Calculated properties

Compound & Space group & Case & Theory & Remark & Result \\
\hline
CuY3SiS7 & No. 173 & copper on the yttrium site & HSE06 & further charges may be stable & E(0/-) - E_VBM 0.27 eV; E_CBM - E(0/-) 2.48 eV; E(-/2-) - E_VBM 1.23 eV; E_CBM - E(-/2-) 1.51 eV \\
Cu2SrBaSe2F2 & No. 99 & bromine-on-selenium substitution, site 1a at 0 0 0.5 & r2SCAN with HSE06 band edges & - & E(+/-) - E_VBM 2.09 eV; E_CBM - E(+/-) 0.44 eV \\